Calculated properties

Na2TeF6 in P-31m, #162, P-31m order with 67% unlike pairs | DFT-r2SCAN | onset of strong absorption (10 per μm): 4.798 eV | reflectance at 589 nm: 5.998 % | refractive index at 589 nm: 1.649 | extinction coefficient at 589 nm: 0.000 | refractive index at 193 nm: 1.120 | extinction coefficient at 193 nm: 0.000
C30H26N4S4 in P-1, #2 | r2SCAN+rVV10 | distance to the next valence band: 0.05 eV
SrLaPt in Pmmn, #59 | r2SCAN+rVV10 | nearest neighbours (La–Pt): 2.91 Å | nearest neighbours (Sr–Pt): 3.03 Å
Na3MoO3F3 in R3, #146 | AFQMC | cohesive energy: 4.627 eV/atom
bcc Cs | HSE06+D3 | isotropic shear modulus: 0.858 GPa | isotropic Young's modulus: 2.29 GPa | isotropic Poisson's ratio: 0.334 | elastic constant C11: 2.7 GPa | elastic constant C12: 2.1 GPa | elastic constant C13: 2.1 GPa [expt.: shear modulus 0.647 GPa (A2 (bcc)), Young's modulus 1.75 GPa (298 K), Poisson's ratio 0.295 (bcc, 298 K), C11 2.47 GPa (bcc), C12 2.06 GPa (cubic, single crystal, 78 K)]
BaRh5P2 in Immm, #71 | DFT-r2SCAN | bulk modulus: 146 GPa
SrZn2GaSi in I4mm | DFT-r2SCAN | absorption of a small sphere in water (400 to 700 nm): 11 μm²/μm³ | absorption of a small sphere in water (700 to 1350 nm): 7.7 μm²/μm³
orthorhombic GeSe, Ge-site Nd, in the growth that favours it most | r2SCAN+rVV10 with HSE06 band edges (remark: further charges may be stable) | formation energy with Fermi level at valence band top (charge +1): 0.35 eV | formation energy with Fermi level at valence band top (charge 0): 1.70 eV
ZnIn2Cl8 in C2/m, #12 | r2SCAN+rVV10 | electron mass (along b): 0.42 m_e | electron mass (at 9° from c): 0.50 m_e | electron mass (at 9° from the normal to the bc plane): 0.53 m_e
Ti2FeIr2CuAl2 in P-4m2, #115 | DFT-r2SCAN | magnetic moment: 0.00 μB/atom
NaAgMnTe2 in Cm, #8, at 1.5 GPa | mBJ | largest spin moment on one atom: 4.151 μB
MnAgZn6 in P4/mmm | DFT-r2SCAN | nearest neighbours (Mn–Zn): 2.66 Å | nearest neighbours (Zn–Zn): 2.66 Å | nearest neighbours (Ag–Zn): 2.73 Å